DFT results

amorphous W60B20N20 by DFT-r2SCAN (remark: a learned potential made the glass; this method failed its lab check) → thermal conductivity (electronic + lattice) at room temperature 4.17 W m⁻¹ K⁻¹, electronic thermal conductivity κe at room temperature 3.64 W m⁻¹ K⁻¹, lattice thermal conductivity κL at room temperature 0.52 W m⁻¹ K⁻¹
Nb3SIBr6 (space group No. 156) by r2SCAN+rVV10 → V/N 26 Å3/atom